DFT results

## Be4Cu (I4/m), spin-orbit: if heavy
phonons alone in r2SCAN, at 300 K results
phonon-limited resistivity at 300 K: 7.15 μΩ cm
mean free path of electrons at 300 K in r2SCAN, with any correction for spin-orbit coupling: 15.8 nm